Simulation summary

Crystal & Space group & Case & Theory & Enthalpy of formation [eV/atom] & measured \\
\hline
Ba2Ca2Ag4As3P & #8 & - & PBEsol & -0.79 & - \\
Na2YScSe4 & #166 & - & r²SCAN & -1.91 & - \\
K3Y2US6 & #12 & - & r2SCAN+rVV10 & -2.06 & - \\
Ir2CoAl3 & #123 & - & r2SCAN+rVV10 & -0.87 & - \\
TaCo2As3 & Pmn21 & - & r2SCAN+rVV10 & -0.36 & - \\
Hf3AlN & #63 & - & PBEsol & -1.02 & - \\
27R-SiC & - & - & r2SCAN+rVV10 & -0.32 & SiC (cubic, F-43m): formation enthalpy -66.9 kJ/mol (298 K) \\
Mn2NiBe & #129 & spin-restricted & r²SCAN & 0.13 & - \\
Mg5Ag4Ga4 & #87 & - & r²SCAN & -0.06 & - \\
HfCo2Ga5 & #139 & - & r²SCAN & -0.31 & - \\
Nb4Pt4In3Ga & I-42m & - & r2SCAN+rVV10 & -0.57 & - \\
Hf2RuRh & #225 & - & LDA & -0.79 & - \\